HSE06 hybrid DFT gives the (1 1 0) face of moganite (O₂Si) (Si-terminated, with O beneath, from the bulk band edges) a surface electron affinity of 1.4 eV. When O2Si (amorphous) is measured, the surface electron affinity is 0.9 eV (298 K).

r2SCAN meta-GGA predicts that Mo₄NbTa₂W₂ (space group C2/m, #12) has an elastic constant (C44) of 96.0 GPa, an elastic constant (C55) of 142 GPa, an elastic constant (C66) of 96.0 GPa, an elastic constant (C15) of -1.9 GPa, an elastic constant (C25) of -0.3 GPa and an elastic constant (C35) of -0.8 GPa.

r2SCAN meta-GGA gives PS₂Se₃Y₆ (space group C2/m, #12) a field gradient Vzz (P) of -0.05 ×10²¹ V/m², a field gradient's asymmetry (P) of 0.87, a field gradient Vzz (S) of 0.09 ×10²¹ V/m², a field gradient's asymmetry (S) of 0.56, a quadrupole coupling size (S) of 0.158 MHz and a highest NQR line (S) of 0.083 MHz.

PBEsol+DMFT gives RuPtAl2 (space group P4/mmm) a largest lasting moment of a d shell in the paramagnet of 0.000 μB, a largest instantaneous moment of a d shell of 1.362 μB and a mass enhancement of the quasiparticles of 1.063.